Calculated properties

Crystal; Symmetry; Case; Functional; Remark; Surface energy [J/m2]
Ca₄SiN₄ (001) surface; P2₁/c, No. 14; -; r²SCAN; -; 1.00
TiCu₄Te₄ (101) surface; I-42m, No. 121; -; r²SCAN; may be polar; 0.52
Ni₉Mg₂Pr (02-21) surface; R-3m, No. 166; -; r²SCAN; -; 1.82
Mn₂SiO₅ (001) surface; I4₁/a, No. 88; another termination; r²SCAN; may be polar; 2.59
Al₁₆Zn₈Li₁₆Se₃₇S₂ (1-10) surface; P1, No. 1; -; r2SCAN+rVV10; may be polar; 0.81
MoGaO₄ (100) surface; I4₁md, No. 109; top layer O, then GaMoO₂; r2SCAN+U; -; 0.76
Ca2Hf3O8; P-1; (201) surface; r²SCAN; -; 0.99
AlNiLu₂ (331) surface; Fm-3m, No. 225; -; r²SCAN; -; 1.34